Calculated properties

MgIn8Ga2 in No. 65 | r²SCAN | Re εr at 633 nm wavelength: -41 | optical dielectric constant (imaginary part, 633 nm): 17
Sr2CoReO6 in No. 148 | r2SCAN+U | formation enthalpy: -2.43 eV per atom
Ta3NbAu in No. 2 | r²SCAN | unscreened intraband plasma energy: 3.11 eV | minimum unscreened plasma energy over polarizations: 2.91 eV | lowest plasmon frequency: 20.88 eV | localized surface plasmon resonance quality factor −ε1/ε2 at 633 nm: 0.34 | total solar absorptance of an opaque surface: 35 % | visible transmittance T_vis at a film thickness of 10 nm: 21 %
(XeF2)(N2O4) in P-1 | r2SCAN+rVV10 | EFG tensor eigenvalue Vzz for Xe: 244 ×10²¹ V/m² | asymmetry parameter of the electric field gradient at Xe: 0.03 | absolute value of eQV_zz/h at the xenon nucleus: 674 MHz | highest zero-field quadrupole resonance frequency of the Xe nuclei: 337 MHz | EFG tensor eigenvalue Vzz for N: -2.96 ×10²¹ V/m² | asymmetry parameter of the electric field gradient at N: 0.28
TmCsTe2 in R-3m | MACE-MPA-0 (machine-learned potential) | elastic stiffness constant C44: 14.38 GPa | Poisson's ratio (Hill): 0.260 | longitudinal sound velocity vl (polycrystalline): 2.748 km/s | transverse wave speed cT in a polycrystalline solid: 1.564 km/s | Debye temperature ΘD from the average sound velocity: 152.2 K
Ag3FeCl2F6 in No. 12 | r2SCAN+U | Fe local moment: 4.02 μ_B | Cl local moment: -0.22 μ_B
SrNi2(PO4)2·2H2O(20-1) slab in No. 12, top layer half a layer of SrNi2, then 2 O | r2SCAN+U | site-projected magnetic moment of the outermost Ni atoms: 1.66 μ_B
YNbO2(SeO3)2 in No. 64 | HSE06 | calculated bandgap: 3.83 eV
BaReH9 in No. 194, electron carriers | HSE06 with spin–orbit coupling | maximum PF/τ at 900 K: 34 ×10¹⁰ W/(m K² s)
γ′-Ni3Al, ε_biax = +1% in the (001) plane | PBEsol | net magnetization: 0.17 μB/atom [measured: unstrained Ni3Al (L12, Pm-3m): saturation moment per atom 0.0575 μB]
Ti3SnO8 in No. 3 | r²SCAN | splitting of the top two valence bands: 0.06 eV
MnIn2GaO6 in No. 1 | HSE06 | calculated smallest direct gap: 2.89 eV